PBEsol predicts that Al2AsSb (R3m, #160) (-0.5% [11-20] uniaxial strain) has a lowest optical phonon at the zone centre (negative if imaginary) of 55.69 cm⁻¹, a mean lattice thermal conductivity at 300 K of 32.66 W/(m K), a lattice thermal conductivity across the c axis at 300 K of 35.24 W/(m K), a lattice thermal conductivity along the c axis at 300 K of 27.49 W/(m K) and a mean lattice thermal conductivity at 300 K with a single isotope of each element of 33.14 W/(m K).